Calculated properties

Formula, Symmetry, Case, Functional, Result
C10H12Br4N2Pb, C2/m, -, r2SCAN+rVV10, nitrogen electric field gradient (Vzz) 2.03 ×10²¹ V/m²; N-site field-gradient asymmetry parameter 0.24; N quadrupolar coupling magnitude 1.00 MHz; highest pure quadrupole resonance frequency of nitrogen 0.810 MHz; lead electric field gradient (Vzz) -2.98 ×10²¹ V/m²; Pb-site field-gradient asymmetry parameter 0.40
AsCuGaPd4, P4/mmm, -, DFT-r2SCAN, plasma frequency 5.24 eV; root-mean-square Fermi velocity 6.55 ×10⁵ m/s; resistivity–mean free path product (ρλ) 13.4 ×10⁻¹⁶ Ω m²; lowest Drude plasma frequency 4.77 eV; max. plasma freq. 6.08 eV; product of resistivity and electron mean free path along the most favourable axis 10.9 ×10⁻¹⁶ Ω m²
C4H9N9O5, P-1, -, r2SCAN+rVV10, me*[100] 12 mₑ
GeHfTi, P31m, "substitutional molybdenum on the hafnium site (Mo_Hf), 1/9 substitution", DFT-PBEsol, DOS within ~0.4 eV of EF 0.537 states/eV per atom
Al2Ba2S5(110) surface, C2/c, "terminated by BaAl over 2 S, from the bulk band edges", DFT-HSE06, VBM depth below vacuum 5.13 eV
Co6MnV, P-6m2, -, HISS, DOS within ~0.2 eV of EF 0.479 states/eV per atom
CP2V4, P-62m, -, DFT-r2SCAN, carbon electric field gradient (Vzz) 0.56 ×10²¹ V/m²; C-site field-gradient asymmetry parameter 0.95
LaO8Sr3Ti2, P1, -, r2SCAN+U, electron DOS effective mass 3.1 mₑ; effective density of states in the conduction band at 300 K 1.4e+20 per cm³; energy of the next same-spin conduction band above the lowest conduction band 0.05 eV; effective mass of holes 2.1 mₑ; mdh* 3.7 mₑ; hole effective density of states (Nv) at 300 K 1.8e+20 per cm³
Br8PbSn3, R-3m, -, r2SCAN+rVV10, lead electric field gradient (Vzz) 5.67 ×10²¹ V/m²; Pb-site field-gradient asymmetry parameter 0.00; tin electric field gradient (Vzz) 2.12 ×10²¹ V/m²; Sn-site field-gradient asymmetry parameter 0.03
ordered Hf0.2Zr0.8N, I4/mmm, -2.4% equibiaxial strain in (001), DFT-r2SCAN, ε⊥ (normal to the (001) plane) 1.094 %
YNiSi, Pnma, -, DFT-r2SCAN, total magnetic moment per atom 0.00 μB per atom
AlCuPdZr, P-6m2, -, DFT-r2SCAN, palladium electric field gradient (Vzz) -3.13 ×10²¹ V/m²; Pd-site field-gradient asymmetry parameter 0.00; Pd quadrupolar coupling magnitude 49.9 MHz; highest pure quadrupole resonance frequency of palladium 15.0 MHz; copper electric field gradient (Vzz) 0.88 ×10²¹ V/m²; Cu-site field-gradient asymmetry parameter 0.00
YAu2, I4/mmm, -, DFT-r2SCAN, electrical resistivity along the a axis at 300 K 12 uOhm cm; ρ (I ∥ c) at 300 K 9.1 uOhm cm
Y3O3Se, R-3, -, r2SCAN shifted to the HSE06 gap, "calculated blueshift of the absorption onset from the bandgap 0.51 eV; direct absorption edge (α = 10 μm⁻¹) 1.83 eV; linear absorption coefficient (direct transitions, 589 nm) 15 per μm; ideal solar cell efficiency for a 0.5 μm thick absorber with direct absorption only 18.1 %"
Fe4Hf2ScSi4, C2/m, -, DFT-r2SCAN, worst-axis resistivity scaling figure of merit ρ0 × λ 110 ×10⁻¹⁶ Ω m²
Bi2La6Sb3Te, C2/m, -, r2SCAN+rVV10, worst-axis resistivity scaling figure of merit ρ0 × λ 60.3 ×10⁻¹⁶ Ω m²
Ir6WZr, P-6m2, constrained to the TaWIr6 lattice, DFT-r2SCAN, mean nearest-neighbour (NN) spacing 2.700 angstrom; avg. NN distance at the Zr site (12 neighbors) 2.762 angstrom
Gd contact to BAs(110), -, -, DFT-r2SCAN, interfacial energy -2.65 J/m2
LaH2I, R-3m, -, r2SCAN+rVV10, exfoliation energy per unit area 14.8 meV/Å²; exfoliation energy per atom 27 meV per atom; monolayer IP 6.34 eV
BaO8Se2Zn, R-3, temperature: 600 K, DFT-r2SCAN, "single-grain lattice thermal conductivity κl (a axis, 100 nm grain) 1.2 W m-1 K-1; intragrain lattice thermal conductivity along b for a grain size of 100 nm 1.2 W m-1 K-1; lattice thermal conductivity along the c axis within a single 100 nm grain 0.89 W m-1 K-1"
Ca3MgN2, C2/m, -, r2SCAN+rVV10, average Bader volume of Ca 21.5 Å³; average Bader volume of Mg 20.1 Å³; average Bader volume of N 23.1 Å³
Ca2Mn2O5, Cm, -, DFT-HSE06, calculated band gap in one spin channel 4.37 eV
ordered MgTe0.5S0.5, I-42d, "temperature: 300, mass of: S, mass: 127.6", "Boltzmann equation in r2SCAN+rVV10, with S's mass set to 127.6", "coherence fraction κC/(κP + κC) at 300 K from r2SCAN BTE calculations with one element's mass modified 1.65 %; four-phonon contribution to the total scattering rate of heat-carrying phonons at 300 K with one element's mass modified (BTE, r2SCAN) 13.4 %; mean free path above which phonons carry half of the heat at 300 K (Boltzmann transport equation, r²SCAN, altered mass for one element) 73.2 nm; a-axis lattice thermal conductivity κ_lat at 300 K with mass substitution on one element (r2SCAN, phonon BTE) 12.95 W m-1 K-1; b-axis lattice thermal conductivity at 300 K (BTE, r2SCAN) with the atomic mass of one element changed 12.95 W m-1 K-1; c-axis lattice thermal conductivity at 300 K from the Boltzmann transport equation in r2SCAN with the atomic mass of one element altered 11.96 W m-1 K-1"
Tl(0001)/monolayer Bi2Te3 contact, -, -, r2SCAN+rVV10, work of adhesion W_adh for rigid separation 0.471 J/m2; interlayer spacing at the contact 3.09 angstrom; work function Φ of the contact 3.61 eV; vacuum level (VL) shift due to the added sheet 0.583 eV